Calculations on a fluorine-on-oxygen substitution in normal spinel magnesium orthotitanate [Fd$\bar{3}$m, No. 227] (in the growth that favours it most) with r²SCAN with HSE06 band edges yield a formation energy with Fermi level in mid gap of -0.25 eV.
With r²SCAN+rVV10 with HSE06 band edges, we obtain for a nitrogen-on-oxygen substitution in alpha-platinum dioxide [P6$_3$mc, No. 186] (site 2b at 1/3 2/3 0.39, in equilibrium with the phases into which the crystal would decompose) a formation energy with Fermi level in mid gap of 3.04 eV.
Calculations on Al on Zn's site in CaZn2Sb2 [P-3m1] (in the growth that favours it most) with r²SCAN+rVV10 with HSE06 band edges (remark: further charges may be stable) yield a formation energy with Fermi level in mid gap of 0.61 eV.
Calculations on a zirconium-on-scandium substitution in Cu$_2$ScInO$_4$ [P$\bar{3}$m1, No. 164] (in the growth that favours it most) with r²SCAN with HSE06 band edges (remark: further charges may be stable) yield a formation energy with Fermi level in mid gap of 0.74 eV.
With r²SCAN with HSE06 band edges, we obtain for Li on Mg's site in CsMgH3 [R-3m] (site 6c at 0 0 0.38, in equilibrium with the phases into which the crystal would decompose) a formation energy with Fermi level in mid gap of 1.20 eV.
With r²SCAN with HSE06 band edges, we obtain for a vacant phosphorus site in Ba$_3$Si$_4$P$_6$ [P2$_1$/m, No. 11] (site 4f at 0.29 0.0 0.18, in the growth that favours it most) a formation energy with Fermi level in mid gap of 1.17 eV.
With r²SCAN with HSE06 band edges, we obtain for Li on Ca's site in SrCa4O5 [C2/m] (site 4i at 0.4 0 0.6, in the growth that favours it most) a formation energy with Fermi level in mid gap of -0.07 eV.
With r²SCAN with HSE06 band edges, we obtain for an antimony-on-tin substitution in Zn$_2$SnSiP$_4$ [I$\bar{4}$, No. 82] (in the growth that favours it most) a formation energy with Fermi level in mid gap of 1.07 eV.
Calculations on a vacant strontium site in SrCaNF [R3m, No. 160] (in the growth that favours it most) with r²SCAN with HSE06 band edges yield a formation energy with Fermi level in mid gap of 2.63 eV.
Calculations on an interstitial hydrogen atom in La$_3$SbS$_6$ [Cmc2$_1$, No. 36] (in the growth that favours it most) with r²SCAN+rVV10 with HSE06 band edges (remark: further charges may be stable) yield a formation energy with Fermi level in mid gap of 0.81 eV.
Calculations on a vacant tellurium site in MgCd$_4$Te$_5$ [I$\bar{4}$m2, No. 119] (site 2c at 0 0.5 0.25, in the growth that favours it most) with r²SCAN+rVV10 with HSE06 band edges (remark: further charges may be stable) yield a formation energy with Fermi level in mid gap of 1.84 eV.
With r²SCAN+rVV10 with HSE06 band edges, we obtain for S on Sb's site in chalcostibite CuSbS2 [Pnma] (in the growth that favours it most) a formation energy with Fermi level in mid gap of 2.18 eV.
With r²SCAN with HSE06 band edges, we obtain for a vacant rubidium site in RbH$_2$I$_3$O$_9$ [P1, No. 1] (site 1a at 0 0 0, in equilibrium with the phases into which the crystal would decompose) (remark: further charges may be stable) a formation energy with Fermi level in mid gap of 0.06 eV.
With r²SCAN+rVV10 with HSE06 band edges, we obtain for a lanthanum-on-calcium substitution in Ca$_8$AsP$_3$I$_4$ [R$\bar{3}$m, No. 166] (site 6c at 0 0 0.27, in the growth that favours it most) (remark: further charges may be stable) a formation energy with Fermi level in mid gap of -0.31 eV.
With r²SCAN+rVV10 with HSE06 band edges, we obtain for a vacant arsenic site in Ge$_3$As$_2$Se$_6$ [R$\bar{3}$m, No. 166] (in the growth that favours it most) (remark: Its formation energy is below zero at every Fermi level, so either the crystal takes up this defect in bulk, or a competing phase that would limit it isn't listed) a formation energy with Fermi level in mid gap of -1.90 eV.
With r²SCAN with HSE06 band edges, we obtain for a vacant oxygen site in Cu$_3$POSe$_3$ [Cm, No. 8] (in the growth that favours it most) (remark: further charges may be stable) a formation energy with Fermi level in mid gap of 0.31 eV.